Computed values

* Sr3NbV2O9 (space group P2): r2SCAN+U elastic constant (C11) 314 GPa, elastic constant (C12) 105 GPa, elastic constant (C13) 104 GPa, elastic constant (C22) 307 GPa, elastic constant (C23) 102 GPa, elastic constant (C33) 317 GPa
* CoNi6Sb (space group P4/mmm): r2SCAN energy of formation 0.0 eV/atom
* monoclinic Pb(BF4)Br (space group C2/m): r2SCAN r2SCAN gap without the coupling 4.10 eV
* RuO2–H-terminated diamond (110) interface: r2SCAN with HSE06 band edges (remark: this method failed its lab check) electron barrier 5.02 eV, hole barrier 0.27 eV
* triclinic C4H32N2O20P4Zn (space group P-1): r2SCAN+rVV10 electrons per atom (filled shells, C 2p) 3.2, band centre from the valence band top (filled shells, C 2p) -4.16 eV, electrons per atom (filled shells, P 3p) 1.3, band centre from the valence band top (filled shells, P 3p) -5.13 eV, electrons per atom (filled shells, O 2p) 5.0, band centre from the valence band top (filled shells, O 2p) -3.08 eV
* tetragonal Sr2Ir3AgSn4 (space group P-4m2): r2SCAN unscreened plasma energy of free electrons 3.76 eV, least unscreened plasma energy over polarisations 2.62 eV, lowest plasmon 12.46 eV, plasmonic quality −ε1/ε2 at 633 nm 0.56, sunlight absorbed by an opaque piece 37 %, daylight through a 10 nm film 40 %
* orthorhombic Ca3TeO4Br2 (space group Amm2): r2SCAN energy above hull 0.0 meV/atom, cohesive energy 4.71 eV/atom, density 4.10 g/cm³, formation energy with spin-orbit coupling -2.450 eV/atom
* orthorhombic ordered Sn0.5Ge0.5S (space group Pmc2_1): r2SCAN+rVV10 mean on site force constant (Sn) 82 N/m, mean on site force constant (Ge) 99 N/m, mean on site force constant (S) 95 N/m
* Au3SbS3 (space group R3c), P on S's site, in the growth that favours it most: r2SCAN with HSE06 band edges formation energy with Fermi level in mid gap 1.04 eV
* amorphous Al0.4Si0.33Sc0.27O1.665: HSE06 (remark: a learned potential made the glass) calculated gap with tail states 5.634 eV
* monoclinic La2Ti3O9 (space group P2_1): r2SCAN mean Bader basin volume (La) 19.0 Å³, mean Bader basin volume (Ti) 7.8 Å³, mean Bader basin volume (O) 15.1 Å³
* RbNaMgBr4 (space group P21/m): r2SCAN+rVV10 energy of formation -1.8 eV/atom